CoAlGe (#62), (102) surface, no spin / r2SCAN meta-GGA / surface energy γ 1.47 J m⁻²